First-principles data

## SrGeO3 (P212121)
r2SCAN results
electron effective mass along c: 0.41 m_e
electron effective mass along [100]: 0.43 m_e
b-axis electron effective mass: 0.44 m_e